compound	space group	case	method	remark	surface energy σ [J/m²]
FeCo4	R-3m	(0001) surface, 4.0 Å film	MEAM (force field)	-	2.12
Na3Mg2SbO6	C2/m	(131) surface	DFT (r2SCAN)	-	0.95
Cd3(BO3)2	P-1	(101) surface	DFT (r2SCAN)	-	0.68
BaTlSb	P63mc	(10-10) surface, 16.7 Å film	rMS-RPBEl	doubtful: it includes the strain energy of another functional's geometry	0.53
hexagonal Mg2Ni	P6222	(10-11) surface, no spin	DFT (r2SCAN)	-	1.20
Al3Ni5(100)	Pbam	t_film = 7.4 Å	MACE-MPA-0 (machine-learned potential)	-	2.24
covellite CuS	P63/mmc	(10-10) surface	DFT (r2SCAN)	-	0.48
aluminum phosphite(10-10)	P6_3/m	outermost layer H, subsurface P	DFT (r2SCAN)	-	0.55
KAsO3	P212121	(001) surface	DFT (r2SCAN)	-	0.15
CoNi5Pt(11-20)	R3m	t_film = 6.4 Å	DFT (LDA)	doubtful: it includes the strain energy of another functional's geometry	3.02
MoNb3Se8(001)	Pm	-	rev-vdW-DF2	-	0.22
thallium bismuth selenide(10-14)	R-3m	-	r²SCAN+rVV10	-	0.38